germanium monotelluride (P3m1) by r2SCAN+rVV10 → number of 5p electrons per tellurium atom in filled states 4.0, barycentre of the filled part of the Te 5p band referenced to the Fermi energy -3.56 eV
Y2Sc2C (P-3m1) by r2SCAN meta-GGA → number of 4d electrons per yttrium atom in filled states 2.1, barycentre of the filled part of the Y 4d band referenced to the Fermi energy -0.79 eV, number of 3d electrons per scandium atom in filled states 1.6, barycentre of the filled part of the Sc 3d band referenced to the Fermi energy -1.83 eV, number of 2p electrons per carbon atom in filled states 3.5, barycentre of the filled part of the C 2p band referenced to the Fermi energy -2.25 eV
Cs4PuCl6 (Cmce) by r2SCAN+U → number of 3p electrons per chlorine atom in filled states 5.6, centroid of the occupied Cl 3p PDOS (E_VBM = 0) -5.49 eV
Pb2NdAl3O8 (Pn-3m) by r2SCAN meta-GGA → number of 3p electrons per aluminum atom in filled states 0.7, centroid of the occupied Al 3p PDOS (E_VBM = 0) -3.20 eV, number of 2p electrons per oxygen atom in filled states 5.1, centroid of the occupied O 2p PDOS (E_VBM = 0) -2.06 eV
ScPt4Zn3 (I4/mmm) by r2SCAN meta-GGA → number of 3d electrons per scandium atom in filled states 1.9, barycentre of the filled part of the Sc 3d band referenced to the Fermi energy -3.16 eV, number of 5d electrons per platinum atom in filled states 9.2, barycentre of the filled part of the Pt 5d band referenced to the Fermi energy -3.51 eV, number of 3d electrons per zinc atom in filled states 10, barycentre of the filled part of the Zn 3d band referenced to the Fermi energy -7.43 eV
CrI2·2H2O (C2/m) by r2SCAN+U+rVV10 → number of 5p electrons per iodine atom in filled states 5.5, centroid of the occupied I 5p PDOS (E_VBM = 0) -2.64 eV
Mn2Ni9Ga (P4/mmm) by r2SCAN meta-GGA → number of 3d electrons per manganese atom in filled states 5.7, barycentre of the filled part of the Mn 3d band referenced to the Fermi energy -2.58 eV, number of 3d electrons per nickel atom in filled states 8.8, barycentre of the filled part of the Ni 3d band referenced to the Fermi energy -2.10 eV, number of 4s electrons per gallium atom in filled states 1.3, barycentre of the filled part of the Ga 4s band referenced to the Fermi energy -7.56 eV
YbCu4Cd (F-43m) by r2SCAN meta-GGA → number of 5d electrons per ytterbium atom in filled states 2.8, barycentre of the filled part of the Yb 5d band referenced to the Fermi energy -3.07 eV, number of 4f electrons per ytterbium atom in filled states 13.7, barycentre of the filled part of the Yb 4f band referenced to the Fermi energy -0.35 eV, number of 3d electrons per copper atom in filled states 9.8, barycentre of the filled part of the Cu 3d band referenced to the Fermi energy -3.06 eV
BiCdSe2Cl (C2/m) by r2SCAN+rVV10 → number of 6s electrons per bismuth atom in filled states 1.9, centroid of the occupied Bi 6s PDOS (E_VBM = 0) -10.14 eV, number of 6p electrons per bismuth atom in filled states 2.3, number of 4d electrons per cadmium atom in filled states 10, centroid of the occupied Cd 4d PDOS (E_VBM = 0) -7.90 eV, number of 4p electrons per selenium atom in filled states 4.7
SrAu4Ga8Si (P4mm) by r2SCAN meta-GGA → number of 3p electrons per silicon atom in filled states 3.2, barycentre of the filled part of the Si 3p band referenced to the Fermi energy -3.49 eV
Ti2Pd3Sb (C2/m) by r2SCAN meta-GGA → number of 5p electrons per antimony atom in filled states 3.6, barycentre of the filled part of the Sb 5p band referenced to the Fermi energy -4.43 eV
V4Rh5In (P4/mmm) by r2SCAN meta-GGA → number of 5p electrons per indium atom in filled states 2.2, barycentre of the filled part of the In 5p band referenced to the Fermi energy -4.28 eV